Calculated properties

Compound	Symmetry	System	Functional	Remark	Result
BaZn2Si	P6_3/mmc	-	GGA-PBEsol	without LO-TO splitting	highest optical phonon frequency at Γ 246 cm^-1
KPtPS4	I4/mcm	-	r2SCAN+rVV10	-	density of states effective mass for electrons 1.3 m_0; effective conduction band density of states (300 K) 3.8e+19 cm^-3; energy difference between the first and second conduction bands 0.60 eV; effective mass (holes) 1.9 m_0; m*_DOS,h 2.1 m_0; Nv at 300 K 7.9e+19 cm^-3
K3RhCl6	P21/c	-	r2SCAN+rVV10	-	3p-projected electron count per K site in the occupied bands 6.0; mean energy of the filled potassium 3p states measured from the valence band edge -12.18 eV; 4d-projected electron count per Rh site in the occupied bands 7.6; mean energy of the filled rhodium 4d states measured from the valence band edge -1.86 eV; 3p-projected electron count per Cl site in the occupied bands 5.5; mean energy of the filled chlorine 3p states measured from the valence band edge -2.30 eV
RuFeZn4	Pmmm	-	r2SCAN-L	-	net spin moment 0.35 μ_B/atom
orthorhombic LaFeO3	Pnma	O 1s core level	r2SCAN+U	-	binding energy with respect to the top of the valence band 528.07 eV
Y3WO7	C222_1	-	r2SCAN+U and HSE06	signs depend on the cell's orientation	d14 -0.8 pC/N; d25 0.2 pC/N; d36 0.2 pC/N
Sr2ZnGa	P2_1/m	-	r²SCAN	-	dip position in the reflection spectrum 480 nm; R at the reflectance dip 42 %
Y3Ir2Cu2Si4	Immm	-	r²SCAN	-	elastic stiffness C44 82.9 GPa; elastic stiffness C55 76.9 GPa; elastic stiffness C66 106 GPa